Simulation summary

Compound & Space group & Theory & Raman scattering efficiency of the most intense mode [×10⁻⁹ per cm per sr] & Differential Raman cross section per unit volume summed over all lines [×10⁻⁹ per cm per sr] \\
\hline
MgZr$_{3}$N & No. 221 & DFT (r2SCAN) & 0 & 0 \\
Pd$_{3}$In & No. 221 & DFT (r2SCAN) & 0 & 0 \\